DFT results

ScNb2Pd9 in I4/mmm; r2SCAN; states at the Fermi level 0.33 per eV per atom
MgNi2Al2 in P4/mbm; r2SCAN; states at the Fermi level 0.32 per eV per atom